## Ni5Si (P-62m)
r2SCAN results
cell volume V: 62.32 Å³
number of formula units Z: 1
volume per atom: 10.39 Å³

## GaPtV (#216)
LDA results
cell volume V (12 atoms): 192.2 Å³
volume per atom: 16.02 Å³

## F3N3Pb2Ru2 (#42)
PBE results
remark: doubtful
cell volume V: 724.4 Å³
number of atoms in the cell: 40
volume per atom: 18.11 Å³

## B4ScV (#65)
PBE results
cell volume V (Z = 4): 221.0 Å³

## Br2ITl3 (#71)
r²SCAN+rVV10 results
cell volume V: 455.8 Å³
number of formula units Z: 2

## B2Cd2Co3 (#65)
HSEsol results
cell volume V (Z = 2): 163.7 Å³

## MgK2ZnH5F (I4mm)
PBEsol results
cell volume V: 242.7 Å³
number of atoms in the cell: 20

## Ga2InLuO6 (#164)
PBE results
cell volume V: 123.5 Å³
number of formula units Z: 1